orthorhombic Sr2PtZn in Amm2 | r²SCAN | avg. Bader vol. (Sr): 22.4 Å³ | avg. Bader vol. (Pt): 39.7 Å³ | avg. Bader vol. (Zn): 29.9 Å³
monoclinic Pt8ZnB2 in C2/m | r²SCAN | E_f: -0.20 eV/atom
triclinic K2TlAsF6 in P1 | HSE06 | calculated minimum direct band gap: 5.45 eV | calculated electronic band gap E_g with SOC included: 5.04 eV | calculated lowest direct energy gap with spin–orbit effects: 5.28 eV
orthorhombic La6RuAg5 in Cmmm | r²SCAN | stiffness coefficient c11: 73.0 GPa | stiffness coefficient c12: 48.0 GPa | stiffness coefficient c13: 45.0 GPa | stiffness coefficient c22: 80.5 GPa | stiffness coefficient c23: 51.1 GPa | stiffness coefficient c33: 77.2 GPa
Os on β-Ga2O3(100) | r2SCAN with HSE06 band edges (remark: this method failed its lab check) | electron barrier height: 0.36 eV | hole barrier height: 3.82 eV
monoclinic Ba3Sn2P4 in P21/c, missing tin atom, Wyckoff 4e, x = 0.35, y = 0.62, z = 0.41 | r2SCAN+rVV10 with HSE06 band edges (remark: further charges may be stable) | no-phonon line energy for hole trapping by the defect in charge state 0: 0.79 eV | lattice relaxation energy for hole capture by the 0 charge state: 0.32 eV | mean phonon energy of the q → q + 1 hole-capture transition with q = 0: 24 meV | lower-bound Huang-Rhys factor for capture of a hole by the defect with charge 0: 13.5 | classical energy barrier for hole capture by multiphonon emission at charge 0: 0.17 eV | emission maximum assuming radiative hole capture by a center of charge 0: 0.46 eV
zinc-blende ZnTe(110) on top of fluorite CaF2(110) | r2SCAN+rVV10 | W_sep: 0.25 J/m^2 | minimum atom–atom distance between film and substrate: 1.94 Å | interfacial dipole shift: 1.90 eV
trigonal FrBiMnCl6 in P312 | r2SCAN+U+rVV10 | depth of the opposite-spin VBM below the overall VBM: 0.36 eV | opposite-spin conduction band edge above the CBM: 0.06 eV
orthorhombic Rb2NaCrOF5 in Fmm2 | r2SCAN+U | calculated band gap E_g: 0.72 eV
HoHg in Pm-3m | r²SCAN | bulk elastic modulus: 77 GPa
orthorhombic Tl2Ra2Ca2Cu3O10 in Imm2 | r²SCAN | calculated electronic band gap E_g with SOC included: 0.00 eV
triclinic BaMnP2O7 in P-1 | r2SCAN+U (remark: without LO-TO splitting) | ω_max(Γ): 1204 cm^-1
TlPbBr3 in Pnma | SevenNet-0 (machine-learned potential) | bulk elastic modulus: 14 GPa
Sc2Ag2Ga3 in Cmcm | r²SCAN | absorptive part of the interband relative permittivity at 0.5 eV: 66 | absorptive part of the interband relative permittivity at 0.75 eV: 40 | absorptive part of the interband relative permittivity at 1 eV: 31 | absorptive part of the interband relative permittivity at 1.25 eV: 27 | absorptive part of the interband relative permittivity at 1.5 eV: 22 | absorptive part of the interband relative permittivity at 2 eV: 19
tetragonal BaIr2P2(101) surface in I4/mmm, terminated by P over Ir | r²SCAN | direction-averaged surface stress (tensile positive): -0.2 N/m
monoclinic Sr6RuIr2O12 in C2/m | r²SCAN | nearest-neighbour bond length d(Ru–O): 1.93 Å | nearest-neighbour bond length d(Ir–O): 1.95 Å | nearest-neighbour bond length d(Sr–O): 2.42 Å
hexagonal TmAl3C3 in P63/mmc | r²SCAN | stiffness coefficient c11: 381 GPa | stiffness coefficient c12: 88.1 GPa | stiffness coefficient c13: 69.1 GPa | stiffness coefficient c33: 341 GPa | stiffness coefficient c44: 161 GPa
Sr3Ru2O7 in Ccce | r²SCAN | shear modulus G: 60 GPa
monoclinic La4IrSe2S in P2/m | r2SCAN+rVV10 | La-5d N(E_F) per eV per La atom: 0.90 | La-4f N(E_F) per eV per La atom: 0.093 | Ir-5d N(E_F) per eV per Ir atom: 0.21 | Se-4p N(E_F) per eV per Se atom: 0.075 | S-3p N(E_F) per eV per S atom: 0.053
Zn3Al2Se6 in R3 | HSE06 | V/N: 24.3 Å³/atom
rhombohedral Ge3ZnS3Se in R3m | PBEsol | E_f: -0.31 eV/atom
monoclinic Bi2CuMnO6 in C2 | r2SCAN+U | V/N: 12.0 Å³/atom
orthorhombic Ac2AgAu3 in Pmm2 | r²SCAN | Ac 6d electron count per atom (filled states): 2.2 | centroid of the occupied Ac 6d PDOS (E_F = 0): -2.83 eV | Ac 5f electron count per atom (filled states): 0.4 | centroid of the occupied Ac 5f PDOS (E_F = 0): -2.98 eV | Ag 4d electron count per atom (filled states): 9.8 | centroid of the occupied Ag 4d PDOS (E_F = 0): -5.08 eV
hexagonal NbB2(0001) on top of 6H SiC(0001)B | r2SCAN+rVV10 (remark: this method failed a lab check: work of separation) | W_sep: 5.57 J/m^2